Simulation summary

crystal, space group, functional, states at the Fermi level [per eV per atom]
Ta6Mn5Ru, Immm, r2SCAN, 0.22